Calculated properties

* LiCo2Si in Fm-3m, on the lattice of LiRh2Si: PBEsol+DMFT electronic heat capacity coefficient γ 7.100 mJ/(mol K²)
* Ba4NiBiO8 in No. 65, +3% axial strain in the [001] direction: PBEsol+DMFT electronic heat capacity coefficient γ 14.98 mJ/(mol K²)
* RhNiCu2 in No. 166: PBEsol+DMFT electronic heat capacity coefficient γ 22.304 mJ/(mol K²)
* Ni5TlAs in No. 123: PBEsol+DMFT electronic heat capacity coefficient γ 5.180 mJ/(mol K²)
* Re4FeAl5 in P4/mmm: PBEsol+DMFT electronic heat capacity coefficient γ 29.97 mJ/(mol K²)
* MoPdCoNiGe2 in No. 99, (1,1) superlattice: PBEsol+DMFT electronic heat capacity coefficient γ 13.866 mJ/(mol K²)
* VMo4Si3 in No. 140, (101) facet, film thickness 4.3 Å: PBEsol+DMFT electronic heat capacity coefficient γ 14.064 mJ/(mol K²)
* Co3PtNi2, (100)-oriented film, ~11 Å thick, indexed on the ordered crystal's axes, outermost Ni replaced by Cu: PBEsol+DMFT electronic heat capacity coefficient γ 113.58 mJ/(mol K²)
* MgTiPd2 in No. 225: PBEsol+DMFT electronic heat capacity coefficient γ 9.544 mJ/(mol K²)
* Ag2LaRh in No. 63: PBEsol+DMFT electronic heat capacity coefficient γ 5.472 mJ/(mol K²)
* Sc2Ti2GaGe in No. 99, (1,1) superlattice: PBEsol+DMFT electronic heat capacity coefficient γ 19.680 mJ/(mol K²)
* Mn6O in No. 162: PBEsol+DMFT electronic heat capacity coefficient γ 36.015 mJ/(mol K²)
* TiAg3 in P63/mmc, -1% biaxial strain in the (0001) plane: PBEsol+DMFT electronic heat capacity coefficient γ 19.004 mJ/(mol K²)
* D019 Ti3In in No. 194: PBEsol+DMFT electronic heat capacity coefficient γ 11.956 mJ/(mol K²)
* IrCoCuAl in No. 216: PBEsol+DMFT electronic heat capacity coefficient γ 18.608 mJ/(mol K²)
* BaRuIrAs2 in I-4m2, (100) surface, 4.1 Å film: PBEsol+DMFT electronic heat capacity coefficient γ 4.825 mJ/(mol K²)
* Ti2InN in No. 160: PBEsol+DMFT electronic heat capacity coefficient γ 6.488 mJ/(mol K²)
* Co4Ag3 in No. 139: PBEsol+DMFT electronic heat capacity coefficient γ 198.45 mJ/(mol K²)
* Ti4TaGe5 in P4/mmm: PBEsol+DMFT electronic heat capacity coefficient γ 17.52 mJ/(mol K²)
* HfTi2Li3 in No. 123: PBEsol+DMFT electronic heat capacity coefficient γ 34.578 mJ/(mol K²)
* Pt2Mo-type MoNi2: PBEsol+DMFT electronic heat capacity coefficient γ 6.111 mJ/(mol K²)
* MoTi2Se3Te3 in No. 156: PBEsol+DMFT electronic heat capacity coefficient γ 7.578 mJ/(mol K²)
* WVS3Se in No. 156, +1.5% equibiaxial strain in (0001), other strain components zero: PBEsol+DMFT electronic heat capacity coefficient γ 13.422 mJ/(mol K²)
* Hf5TaFe4 in P4/mmm, (110) surface, 6.6 Å film: PBEsol+DMFT electronic heat capacity coefficient γ 33.89 mJ/(mol K²)
* NbSi in P213: PBEsol+DMFT electronic heat capacity coefficient γ 2.660 mJ/(mol K²)
* Sc2HfRh2 in P-3m1: PBEsol+DMFT electronic heat capacity coefficient γ 7.150 mJ/(mol K²)
* PtAu3, (11-20) film, about 7 Å thick ({110} on the underlying cubic axes), with Ni for the outermost Au: PBEsol+DMFT electronic heat capacity coefficient γ 45.16 mJ/(mol K²)
* MoW2Al6 in No. 21, pressurized to 6 GPa: PBEsol+DMFT electronic heat capacity coefficient γ 13.626 mJ/(mol K²)
* TaCo5Cu2 in No. 139: PBEsol+DMFT electronic heat capacity coefficient γ 89.44 mJ/(mol K²)
* Mn5Co in No. 189: PBEsol+DMFT electronic heat capacity coefficient γ 24.102 mJ/(mol K²)
* TiB (titanium monoboride) in No. 141: PBEsol+DMFT electronic heat capacity coefficient γ 2.524 mJ/(mol K²) [measured: TiB (Pnma): Sommerfeld coefficient = 2.96 mJ/(mol K²)]
* YRu2Ge2 in I4/mmm: PBEsol+DMFT electronic heat capacity coefficient γ 5.795 mJ/(mol K²)